* rhombohedral Au₃RbSi (R3m): r2SCAN+SOC mean atomic volume 23.2 A^3/atom